{"compound": "CdAg₂SiO₄", "space_group": "I-4", "method": "DFT-r2SCAN", "11 component of the elastic stiffness tensor in Voigt notation [GPa]": 162, "12 component of the elastic stiffness tensor in Voigt notation [GPa]": 107, "13 component of the elastic stiffness tensor in Voigt notation [GPa]": 73.9, "33 component of the elastic stiffness tensor in Voigt notation [GPa]": 116, "44 component of the elastic stiffness tensor in Voigt notation [GPa]": 15.4, "66 component of the elastic stiffness tensor in Voigt notation [GPa]": 7.1}
{"compound": "Sn₄SbSe₇", "space_group": "Cm", "method": "r2SCAN+rVV10", "11 component of the elastic stiffness tensor in Voigt notation [GPa]": 49.0, "12 component of the elastic stiffness tensor in Voigt notation [GPa]": 34.0, "13 component of the elastic stiffness tensor in Voigt notation [GPa]": 21.6, "22 component of the elastic stiffness tensor in Voigt notation [GPa]": 72.9, "23 component of the elastic stiffness tensor in Voigt notation [GPa]": 28.2, "33 component of the elastic stiffness tensor in Voigt notation [GPa]": 37.8}
{"compound": "In₃AuO₆", "space_group": "P-1", "method": "DFT-r2SCAN", "11 component of the elastic stiffness tensor in Voigt notation [GPa]": 243, "12 component of the elastic stiffness tensor in Voigt notation [GPa]": 111, "13 component of the elastic stiffness tensor in Voigt notation [GPa]": 131, "22 component of the elastic stiffness tensor in Voigt notation [GPa]": 370, "23 component of the elastic stiffness tensor in Voigt notation [GPa]": 126, "33 component of the elastic stiffness tensor in Voigt notation [GPa]": 237}
{"compound": "Ga₃Ru₂Ni", "space_group": "P4/mmm", "method": "DFT-r2SCAN", "11 component of the elastic stiffness tensor in Voigt notation [GPa]": 308, "12 component of the elastic stiffness tensor in Voigt notation [GPa]": 150, "13 component of the elastic stiffness tensor in Voigt notation [GPa]": 152, "33 component of the elastic stiffness tensor in Voigt notation [GPa]": 329, "44 component of the elastic stiffness tensor in Voigt notation [GPa]": 98.5, "66 component of the elastic stiffness tensor in Voigt notation [GPa]": 117}
{"compound": "calcium hydrogen phosphate", "space_group": "P1", "method": "DFT-r2SCAN", "44 component of the elastic stiffness tensor in Voigt notation [GPa]": 37.5, "55 component of the elastic stiffness tensor in Voigt notation [GPa]": 28.5, "66 component of the elastic stiffness tensor in Voigt notation [GPa]": 46.8, "14 component of the elastic stiffness tensor in Voigt notation [GPa]": -0.3, "15 component of the elastic stiffness tensor in Voigt notation [GPa]": -1.5, "16 component of the elastic stiffness tensor in Voigt notation [GPa]": -4.4}
{"compound": "AlGa₂AgY", "space_group": "I-4m2", "method": "DFT-r2SCAN", "11 component of the elastic stiffness tensor in Voigt notation [GPa]": 154, "12 component of the elastic stiffness tensor in Voigt notation [GPa]": 51.6, "13 component of the elastic stiffness tensor in Voigt notation [GPa]": 56.5, "33 component of the elastic stiffness tensor in Voigt notation [GPa]": 185, "44 component of the elastic stiffness tensor in Voigt notation [GPa]": 62.4, "66 component of the elastic stiffness tensor in Voigt notation [GPa]": 47.6}
{"compound": "GaLaBaO₄", "space_group": "P2₁2₁2₁", "method": "DFT-r2SCAN", "44 component of the elastic stiffness tensor in Voigt notation [GPa]": 48.8, "55 component of the elastic stiffness tensor in Voigt notation [GPa]": 59.8, "66 component of the elastic stiffness tensor in Voigt notation [GPa]": 32.6}
{"compound": "SnBrCl", "space_group": "Pnma", "method": "r2SCAN+rVV10", "11 component of the elastic stiffness tensor in Voigt notation [GPa]": 24.4, "12 component of the elastic stiffness tensor in Voigt notation [GPa]": 12.6, "13 component of the elastic stiffness tensor in Voigt notation [GPa]": 9.6, "22 component of the elastic stiffness tensor in Voigt notation [GPa]": 41.7, "23 component of the elastic stiffness tensor in Voigt notation [GPa]": 14.5, "33 component of the elastic stiffness tensor in Voigt notation [GPa]": 26.6}
{"compound": "Al₂PtPd", "space_group": "P2₁", "method": "DFT-r2SCAN", "46 component of the elastic stiffness tensor in Voigt notation [GPa]": 2.5}
{"compound": "ZnPtMn", "space_group": "Imm2", "method": "DFT-r2SCAN", "11 component of the elastic stiffness tensor in Voigt notation [GPa]": 260, "12 component of the elastic stiffness tensor in Voigt notation [GPa]": 120, "13 component of the elastic stiffness tensor in Voigt notation [GPa]": 70.2, "22 component of the elastic stiffness tensor in Voigt notation [GPa]": 195, "23 component of the elastic stiffness tensor in Voigt notation [GPa]": 139, "33 component of the elastic stiffness tensor in Voigt notation [GPa]": 251}
{"compound": "Al₅Cu₅Sc₂", "space_group": "Pmmm", "method": "DFT-r2SCAN", "11 component of the elastic stiffness tensor in Voigt notation [GPa]": 252, "12 component of the elastic stiffness tensor in Voigt notation [GPa]": 58.0, "13 component of the elastic stiffness tensor in Voigt notation [GPa]": 69.1, "22 component of the elastic stiffness tensor in Voigt notation [GPa]": 215, "23 component of the elastic stiffness tensor in Voigt notation [GPa]": 60.9, "33 component of the elastic stiffness tensor in Voigt notation [GPa]": 207}
{"compound": "H-type lanthanum disilicate", "method": "DFT-r2SCAN", "44 component of the elastic stiffness tensor in Voigt notation [GPa]": 32.7, "55 component of the elastic stiffness tensor in Voigt notation [GPa]": 45.2, "66 component of the elastic stiffness tensor in Voigt notation [GPa]": 41.5, "14 component of the elastic stiffness tensor in Voigt notation [GPa]": -1.0, "15 component of the elastic stiffness tensor in Voigt notation [GPa]": 16.3, "16 component of the elastic stiffness tensor in Voigt notation [GPa]": -7.6}